Calculated properties

formula	space group	method	result
Ba4 Hf1 S4 Se4 Ti1	Cmmm	r²SCAN	unit cell volume 780.4 Å³; number of formula units Z 2; volume per atom 27.87 Å³
zirconium oxysulfide	P4̄m2	PBE+D3(BJ)	unit cell volume 115.0 Å³; number of atoms in the cell 6; volume per atom 19.17 Å³
HfS2	R-3m	rev-vdW-DF2	unit cell volume (hexagonal axes, Z = 6) 400.3 Å³
Al1 In1 La4 O1	I4mm	GGA-PBEsol	unit cell volume (14 atoms) 393.0 Å³
Bi1 Ca1 Cd1	I4/mmm	HSE12+SOC	unit cell volume (12 atoms) 344.1 Å³
Al1 Cs1 H6 Li1 Rb1	F4̄3m	r2SCAN+rVV10	unit cell volume 556.0 Å³; number of atoms in the cell 40
Ac1 Na2 S2 Te2 Y1	P2/m	r²SCAN	unit cell volume (8 atoms) 245.4 Å³
Ba1 Cu2 In1	R3m	GGA-PBEsol	unit cell volume (hexagonal axes, Z = 3) 291.1 Å³
K1 Ni2 O3	R3̄m	r2SCAN+rVV10	unit cell volume (hexagonal axes) 495.7 Å³; number of formula units Z 6; volume per atom 13.77 Å³
AlN	F-43m	SCAN	unit cell volume 82.96 Å³; number of formula units Z 4; volume per atom 10.37 Å³
Ge5 Y3	P6̄2m	r²SCAN	unit cell volume 172.3 Å³; number of atoms in the cell 8
Br2 Ca1 Cl1 Sb1 Sr2	P4/mmm	r2SCAN+SOC	unit cell volume 247.8 Å³; number of formula units Z 1; volume per atom 35.40 Å³
Al3 N4 Y1	Cmmm	GGA-PBE	unit cell volume (Z = 2) 162.2 Å³
TiTe2	Pa-3	GGA-PBEsol	unit cell volume 307.1 Å³; number of atoms in the cell 12
HfZrSi2	Pmn21	PET-OMAD-S (machine-learned potential)	unit cell volume 136.0 Å³; number of formula units Z 2
NiCo2Si2	P3m1	r²SCAN	unit cell volume 57.81 Å³; number of atoms in the cell 5; volume per atom 11.56 Å³